Calculated properties

According to r2SCAN, w-boron nitride has a unit cell volume of 23.60 Å³ and a number of atoms in the cell of 4.